Simulation summary

LDA gives L12 LuPt3 a formation energy of -1.08 eV/atom.